Simulation summary

[r²SCAN] Li2Sb (P-62c, #190): real part of the dielectric constant at a wavelength of 633 nm = 0.41, imaginary dielectric function ε_2(633 nm) = 5.9
[GGA-PBEsol] Ge5S4Se (C2/m, #12): enthalpy of formation = -0.27 eV atom⁻¹